Computed values

trigonal Au4Ge4Bi3Sb (#156) by DFT-HSE06 (remark: doubtful: the cell and its end members may not have kept one structure) -> energy relative to the composition-weighted average of AuGeBi and AuGeSb in their P3m1 forms 3.844 meV atom⁻¹